* HfW2/gallium phosphide (100) stack: r2SCAN areal energy density of the interface 0.27 J m⁻²
* divanadium carbide/germanium (100) stack: r2SCAN areal energy density of the interface 1.62 J m⁻²
* NbPtSi on Si(111): r2SCAN areal energy density of the interface 0.86 J m⁻²
* rhodium silicide/gallium arsenide (100) stack: r2SCAN areal energy density of the interface 1.33 J m⁻²
* nickel arsenide/gallium phosphide (100) stack: r2SCAN areal energy density of the interface 1.00 J m⁻²
* scandium arsenide/diamond (100) stack: r2SCAN areal energy density of the interface 4.68 J m⁻²
* palladium/cadmium sulfide (10-10) stack: r2SCAN areal energy density of the interface 0.63 J m⁻²
* Ca2In/diamond (100) stack: r2SCAN areal energy density of the interface 3.35 J m⁻²
* Nb3In/aluminum nitride (000-1) stack: r2SCAN areal energy density of the interface 1.96 J m⁻²
* Er3Si5/germanium (110) stack: r2SCAN areal energy density of the interface 0.153 J m⁻²
* TiAl3 on ZnO(10-10): r2SCAN areal energy density of the interface -1.22 J m⁻²
* titanium trialuminide/4H-SiC (000-1) stack: r2SCAN areal energy density of the interface 1.57 J m⁻²
* La2Sb on Si(111): r2SCAN areal energy density of the interface -0.22 J m⁻²
* trimolybdenum silicide/silicon (110) stack, with Ge segregation: r2SCAN areal energy density of the interface 1.28 J m⁻²
* zirconium disilicide/silicon (110) stack, with Bi segregation: r2SCAN areal energy density of the interface 1.48 J m⁻²
* Ni3Sn4 on SiGe(110): r2SCAN areal energy density of the interface 0.60 J m⁻²